Simulation summary

Crystal & Symmetry & Method & Result \\
\hline
Ag5Mg4Pd & #12 & r2SCAN & unscreened plasma energy of free electrons 7.65 eV; least unscreened plasma energy over polarisations 7.29 eV; lowest plasmon 7.58 eV; plasmonic quality −ε1/ε2 at 633 nm 3.3; sunlight absorbed by an opaque piece 16 %; daylight through a 10 nm film 47 % \\
BiCsPd2 & #59 & r2SCAN+rVV10 & unscreened plasma energy of free electrons 3.99 eV; least unscreened plasma energy over polarisations 0.67 eV; lowest plasmon 17.67 eV; sunlight absorbed by an opaque piece 55 %; daylight through a 10 nm film 53 %; width of hyperbolic range 1.47 eV \\
Sc2WFe3 & P63/mmc & r2SCAN & unscreened plasma energy of free electrons 2.58 eV; least unscreened plasma energy over polarisations 2.07 eV; lowest plasmon 10.28 eV; plasmonic quality −ε1/ε2 at 633 nm 0.17; sunlight absorbed by an opaque piece 40 %; daylight through a 10 nm film 24 % \\
Au6Hf2Pt & #12 & r2SCAN & unscreened plasma energy of free electrons 3.65 eV; least unscreened plasma energy over polarisations 3.06 eV; lowest plasmon 11.90 eV; sunlight absorbed by an opaque piece 46 %; daylight through a 10 nm film 23 %; width of hyperbolic range 0.00 eV \\
Ir5TiY4 & #123 & r2SCAN & unscreened plasma energy of free electrons 3.70 eV; least unscreened plasma energy over polarisations 3.09 eV; lowest plasmon 11.76 eV; plasmonic quality −ε1/ε2 at 633 nm 0.28; sunlight absorbed by an opaque piece 39 %; daylight through a 10 nm film 32 % \\
Al5Zr & #65 & r2SCAN & unscreened plasma energy of free electrons 5.40 eV; least unscreened plasma energy over polarisations 4.46 eV; lowest plasmon 16.26 eV; plasmonic quality −ε1/ε2 at 633 nm 0.10; sunlight absorbed by an opaque piece 33 %; daylight through a 10 nm film 13 % \\
GeMg2 & #189 & r2SCAN & unscreened plasma energy of free electrons 3.19 eV; least unscreened plasma energy over polarisations 2.40 eV; lowest plasmon 13.97 eV; sunlight absorbed by an opaque piece 47 %; daylight through a 10 nm film 12 %; width of hyperbolic range 0.16 eV \\
FeB-type CuY & - & r2SCAN & unscreened plasma energy of free electrons 3.09 eV; least unscreened plasma energy over polarisations 2.97 eV; lowest plasmon 12.69 eV; plasmonic quality −ε1/ε2 at 633 nm 0.59; sunlight absorbed by an opaque piece 39 %; daylight through a 10 nm film 37 % \\
Ga2Rh5Y2Zn & #127 & r2SCAN & unscreened plasma energy of free electrons 3.86 eV; least unscreened plasma energy over polarisations 3.20 eV; lowest plasmon 12.31 eV; plasmonic quality −ε1/ε2 at 633 nm 0.22; sunlight absorbed by an opaque piece 43 %; daylight through a 10 nm film 27 % \\
SrRu2B2 & I4/mmm & r2SCAN & unscreened plasma energy of free electrons 2.51 eV; least unscreened plasma energy over polarisations 1.06 eV; lowest plasmon 13.87 eV; sunlight absorbed by an opaque piece 62 %; daylight through a 10 nm film 42 %; width of hyperbolic range 0.00 eV \\
CN3O2Y6 & #12 & r2SCAN & unscreened plasma energy of free electrons 3.73 eV; least unscreened plasma energy over polarisations 3.60 eV; lowest plasmon 1.40 eV; width of clear window above plasmon 0.20 eV; sunlight absorbed by an opaque piece 64 %; daylight through a 10 nm film 69 % \\
Nb2Pt5Rh5 & #12 & r2SCAN & unscreened plasma energy of free electrons 3.54 eV; least unscreened plasma energy over polarisations 3.07 eV; plasmonic quality −ε1/ε2 at 633 nm 0.06; sunlight absorbed by an opaque piece 31 %; daylight through a 10 nm film 10 %; width of hyperbolic range 0.00 eV \\
Pt7Zn & #225 & r2SCAN & unscreened plasma energy of free electrons 7.31 eV; plasmonic quality −ε1/ε2 at 633 nm 1.3; sunlight absorbed by an opaque piece 22 %; daylight through a 10 nm film 25 %; mean interband ε2 from 800 to 2500 nm 47 \\
Hf2RhRu & #225 & r2SCAN & unscreened plasma energy of free electrons 5.44 eV; lowest plasmon 12.36 eV; sunlight absorbed by an opaque piece 44 %; daylight through a 10 nm film 36 %; mean interband ε2 from 800 to 2500 nm 25 \\
Ag2Ca2Ga & #71 & r2SCAN & unscreened plasma energy of free electrons 4.47 eV; least unscreened plasma energy over polarisations 2.90 eV; lowest plasmon 3.18 eV; width of clear window above plasmon 0.00 eV; plasmonic quality −ε1/ε2 at 633 nm 1.2; sunlight absorbed by an opaque piece 30 % \\
S8Zr5 & #166 & r2SCAN & unscreened plasma energy of free electrons 3.62 eV; least unscreened plasma energy over polarisations 3.44 eV; lowest plasmon 19.92 eV; sunlight absorbed by an opaque piece 60 %; daylight through a 10 nm film 73 %; width of hyperbolic range 0.00 eV \\
MnNbTa4 & #123 & r2SCAN & unscreened plasma energy of free electrons 6.33 eV; least unscreened plasma energy over polarisations 3.98 eV; lowest plasmon 21.74 eV; plasmonic quality −ε1/ε2 at 633 nm 0.06; sunlight absorbed by an opaque piece 36 %; daylight through a 10 nm film 19 % \\
Ba2BiCaO6 & #225 & r2SCAN & unscreened plasma energy of free electrons 1.50 eV; lowest plasmon 1.11 eV; width of clear window above plasmon 2.85 eV; sunlight absorbed by an opaque piece 83 %; daylight through a 10 nm film 98 %; mean interband ε2 from 800 to 2500 nm 1.2 \\
LaPd & #63 & r2SCAN & unscreened plasma energy of free electrons 4.83 eV; least unscreened plasma energy over polarisations 4.17 eV; lowest plasmon 10.71 eV; plasmonic quality −ε1/ε2 at 633 nm 0.03; sunlight absorbed by an opaque piece 46 %; daylight through a 10 nm film 31 % \\
Sc3RuC4 & C2/m & r2SCAN & unscreened plasma energy of free electrons 2.76 eV; least unscreened plasma energy over polarisations 1.81 eV; lowest plasmon 10.81 eV; sunlight absorbed by an opaque piece 54 %; daylight through a 10 nm film 28 %; width of hyperbolic range 0.12 eV \\
P5TeY6 & #12 & r2SCAN & unscreened plasma energy of free electrons 3.26 eV; lowest plasmon 1.01 eV; width of clear window above plasmon 0.55 eV; sunlight absorbed by an opaque piece 65 %; daylight through a 10 nm film 42 %; width of hyperbolic range 0.00 eV \\
Ca2Mg & Cmcm & r2SCAN & unscreened plasma energy of free electrons 3.90 eV; least unscreened plasma energy over polarisations 3.77 eV; lowest plasmon 9.22 eV; plasmonic quality −ε1/ε2 at 633 nm 0.86; sunlight absorbed by an opaque piece 28 %; daylight through a 10 nm film 47 % \\
Pd4Au5Ga & C2/m & r2SCAN & unscreened plasma energy of free electrons 5.65 eV; least unscreened plasma energy over polarisations 5.21 eV; plasmonic quality −ε1/ε2 at 633 nm 0.50; sunlight absorbed by an opaque piece 34 %; daylight through a 10 nm film 29 %; width of hyperbolic range 0.00 eV \\
Al5Ni3Zr2 & #36 & r2SCAN & unscreened plasma energy of free electrons 3.11 eV; least unscreened plasma energy over polarisations 1.50 eV; lowest plasmon 17.09 eV; sunlight absorbed by an opaque piece 45 %; daylight through a 10 nm film 25 %; width of hyperbolic range 0.00 eV \\
SrCoGe2 & R-3m & r2SCAN & unscreened plasma energy of free electrons 4.20 eV; least unscreened plasma energy over polarisations 2.91 eV; lowest plasmon 14.50 eV; plasmonic quality −ε1/ε2 at 633 nm 0.20; sunlight absorbed by an opaque piece 51 %; daylight through a 10 nm film 47 % \\
Au4Ca5Pt & #123 & r2SCAN & unscreened plasma energy of free electrons 6.11 eV; least unscreened plasma energy over polarisations 6.01 eV; lowest plasmon 10.81 eV; plasmonic quality −ε1/ε2 at 633 nm 0.52; sunlight absorbed by an opaque piece 33 %; daylight through a 10 nm film 42 % \\
Ag2AuTe3 & #71 & r2SCAN & unscreened plasma energy of free electrons 6.02 eV; least unscreened plasma energy over polarisations 5.17 eV; lowest plasmon 2.19 eV; width of clear window above plasmon 0.00 eV; plasmonic quality −ε1/ε2 at 633 nm 2.0; sunlight absorbed by an opaque piece 30 % \\
Au7Ge2In2 & #12 & r2SCAN & unscreened plasma energy of free electrons 5.02 eV; least unscreened plasma energy over polarisations 4.57 eV; lowest plasmon 11.16 eV; plasmonic quality −ε1/ε2 at 633 nm 0.66; sunlight absorbed by an opaque piece 27 %; daylight through a 10 nm film 17 % \\
Ge3La3Pd2 & #63 & r2SCAN & unscreened plasma energy of free electrons 2.06 eV; least unscreened plasma energy over polarisations 1.23 eV; lowest plasmon 13.34 eV; sunlight absorbed by an opaque piece 52 %; daylight through a 10 nm film 31 %; width of hyperbolic range 0.00 eV \\
Ag4Cu5 & #139 & r2SCAN & unscreened plasma energy of free electrons 8.73 eV; least unscreened plasma energy over polarisations 8.43 eV; plasmonic quality −ε1/ε2 at 633 nm 2.6; sunlight absorbed by an opaque piece 15 %; daylight through a 10 nm film 44 %; width of hyperbolic range 0.00 eV \\
Ba2GeIn2 & #12 & r2SCAN & unscreened plasma energy of free electrons 2.36 eV; least unscreened plasma energy over polarisations 1.51 eV; lowest plasmon 10.22 eV; sunlight absorbed by an opaque piece 54 %; daylight through a 10 nm film 32 %; width of hyperbolic range 0.00 eV \\
Ge2PdSr8 & #12 & r2SCAN & unscreened plasma energy of free electrons 1.53 eV; least unscreened plasma energy over polarisations 1.28 eV; lowest plasmon 8.91 eV; sunlight absorbed by an opaque piece 53 %; daylight through a 10 nm film 40 %; width of hyperbolic range 0.00 eV \\